Computed values

Task: estimate the r2SCAN result for B1 S2 Sc4 Se1 (I4̄m2).
Answer: resistivity–mean free path product along the worst axis 29.2 ×10⁻¹⁶ Ω m²

Task: estimate the OFR2 result for Co3 Cu5 Ni2 (P3m1).
Answer: E_form 0.04 eV/atom